Computed values

Task: estimate the r2SCAN+rVV10 with HSE06 band edges result for an I substitutional on Te (I_Te) in Mg3Te2Se in Cc (site 4a at 0.39 0.25 0.64, in the growth that favours it most).
Answer: formation energy with Fermi level at valence band top (charge +1) -1.64 eV, formation energy with Fermi level at valence band top (charge 0) 1.51 eV and formation energy with Fermi level at valence band top (charge -1) 4.77 eV

Q: What does r2SCAN+rVV10 give for Pmc21 AlInN2(010) [wurtzite (10-10)] on Fm-3m BaO(100), fit 2?
A: The work of separation is 1.02 J/m², the shortest distance across is 2.17 Å and the interface dipole is 2.44 eV.

Task: estimate the r2SCAN meta-GGA result for Ca3Al2Te2O12 in I4_1/acd.
Answer: volume 12.7 Å³ per atom

Q: What does r2SCAN meta-GGA give for TlCeMnS3 in Pnma?
A: The nearest neighbours (Mn–S) is 2.36 Å, the nearest neighbours (Ce–S) is 2.88 Å and the nearest neighbours (Tl–S) is 3.10 Å.

Q: What does SevenNet-0 (machine-learned potential) give for MgZn5Te6 in P3m1 (remark: without LO-TO splitting)?
A: The highest zone-center phonon is 269 cm⁻¹.

Task: estimate the r2SCAN+U result for Ba6La2Co4O15 in Cc.
Answer: mean Bader basin volume (Ba) 23.4 Å³, mean Bader basin volume (La) 17.5 Å³, mean Bader basin volume (Co) 9.5 Å³ and mean Bader basin volume (O) 14.5 Å³

Task: estimate the r2SCAN+SOC result for Nb2W5 in R-3m (-0.5% biaxial strain in the (0001) plane).
Answer: calculated band gap 0.00 eV

Task: estimate the r2SCAN+rVV10 result for MgGeAs2(100) deposited on Ge(100), lattice match 2 (remark: this method missed its lab check).
Answer: valence offset (film less substrate) -0.36 eV and conduction offset (film less substrate) 0.49 eV